chalcopyrite AgGaSe2 [I-42d], interstitial H, in the growth that favours it most | r2SCAN+rVV10 with HSE06 band edges | formation energy (charge +1, Fermi level at VBM) 0.82 eV | formation energy (charge -1, Fermi level at VBM) 3.12 eV